r2SCAN+rVV10 run on monoclinic VSb2Se4 (space group C2/m, monoclinic) finished: E_form = -0.50 eV/atom
GLLB-SC run on monoclinic GaAl7P2As6 (space group Pm, monoclinic), (100) in-plane biaxial strain of -1% finished: computed smallest valence-to-conduction band gap at the same k-point = 2.432 eV
DFT-r2SCAN run on orthorhombic sodium lithium strontium bromide (Na2LiSrBr5) (space group Cmc21, orthorhombic) finished: r2SCAN-calculated gap in the absence of spin-orbit effects = 4.61 eV
r2SCAN+rVV10 with HSE06 band edges run on CaB5O8(OH)·H2O (space group P21/c), F on O's site, site 4e at 0.21 0.07 0.07, in the growth that favours it most finished: defect formation energy at the valence band maximum (q = +1) = -1.64 eV, defect formation energy at the valence band maximum (q = -1) = 5.97 eV
r2SCAN+rVV10 run on rhombohedral mercury scandium bromide (HgScBr3) (space group R-3, rhombohedral) finished: distance to the convex hull = 94 meV per atom, E_coh = 3.35 eV/atom, ρ_calc = 4.67 g/cc, formation energy with SOC = -1.448 eV/atom
DFT-PBEsol run on tetragonal Rh7AsP3 (space group I4/mmm, tetragonal) finished: net magnetization = 0.00 μ_B/atom
DFT-r2SCAN run on monoclinic intermetallic Ca3Ga (space group P21/m, monoclinic) finished: elastic stiffness C11 = 34.6 GPa, elastic stiffness C12 = 15.0 GPa, elastic stiffness C13 = 18.0 GPa, elastic stiffness C22 = 37.3 GPa, elastic stiffness C23 = 15.0 GPa, elastic stiffness C33 = 39.2 GPa
DFT-r2SCAN run on Ca4RhIn (space group C2/c) finished: mean Ca Bader volume = 18.1 Å3, mean Rh Bader volume = 37.7 Å3, mean In Bader volume = 67.8 Å3